r2SCAN+rVV10 gives C16H32Cl2Ga2N2O2 [P-1] a number of electrons in occupied 4p states per Ga atom of 1.1, a VBM-referenced center of mass of the occupied Ga 4p partial DOS of -3.70 eV, a number of electrons in occupied 2p states per C atom of 3.0, a VBM-referenced center of mass of the occupied C 2p partial DOS of -4.43 eV, a number of electrons in occupied 2p states per O atom of 4.7 and a VBM-referenced center of mass of the occupied O 2p partial DOS of -3.85 eV.